First-principles data

Q: What does PBEsol give for trigonal CaLaPd$_2$As$_2$ (P$\bar{3}$m1, no. 164) (+1.2% strain applied along the [11$\bar{2}$0] axis)?
A: The lowest optical-branch frequency at the BZ center (negative for an imaginary mode) is 58.93 cm^-1.